Simulation summary

| Compound | Space group | Functional | Result |
|---|---|---|---|
| 1T-GeS2 | P-3m1 | HSE06+D3 | unit-cell volume 56.19 Å³; number of formula units Z 1 |
| Al$_{2}$Co$_{3}$Hf | P6/mmm, No. 191 | GGA-PBE | unit-cell volume 82.02 Å³; number of atoms in the cell 6 |
| ZrGeO4 | P-421m | GGA-PBE | unit-cell volume (Z = 2) 136.9 Å³ |
| Ba$_{2}$Ni$_{3}$O$_{7}$Y | Pmmm, No. 47 | r2SCAN+U | unit-cell volume 172.6 Å³; number of formula units Z 1 |